Calculated properties

Within DFT (r2SCAN), Y2AmF8 (space group No. 12) is found to have a unit cell volume of 295.2 Å³ and a number of formula units Z of 2.
Within DFT (r2SCAN), ZrCuAl (space group No. 189) is found to have a volume of the unit cell (Z = 3) of 148.5 Å³.
K3Ti8Sb6Te4 (space group No. 166) was studied in r²SCAN+rVV10, where its volume of the conventional unit cell (hexagonal axes) equals 1670 Å³ and its number of formula units Z equals 3.
Within DFT (r2SCAN), Li6BN3 (space group No. 8) is found to have a unit-cell volume of 161.8 Å³ and a number of atoms in the cell of 20.
Ti4CN3 (space group No. 10) was studied in DFT (r2SCAN), where its unit-cell volume (8 atoms) equals 77.28 Å³.
Within PET-MAD-S 1.6 (machine-learned potential), 2H-InCuO2 (space group No. 194) is found to have a volume of the conventional unit cell of 109.2 Å³ and a number of formula units Z of 2.
ordered In0.5Ga0.5P0.5Sb0.5 (space group No. 17) was studied in DFT (r2SCAN), where its conventional cell volume (8 atoms) equals 217.4 Å³.
Co6HfGe4 (space group No. 187) was studied in vdW-DF2, where its conventional cell volume equals 153.4 Å³ and its number of atoms in the cell equals 11.
Within DFT (r2SCAN), CsK2YNb2O8 (space group No. 147) is found to have a cell volume V of 257.7 Å³ and a number of formula units Z of 1.
Within HISS+SOC, VCoSi (space group No. 166) is found to have a unit cell volume (hexagonal axes) of 231.9 Å³ and a number of atoms in the cell of 18.
Sr4Ir4Ga2SiGe (space group I4mm) was studied in hybrid DFT (HSE06), where its cell volume equals 561.4 Å³ and its number of atoms in the cell equals 24.
InGaS3 (space group No. 155) was studied in DFT-LDA, where its unit-cell volume (hexagonal axes) equals 586.6 Å³ and its number of formula units Z equals 6.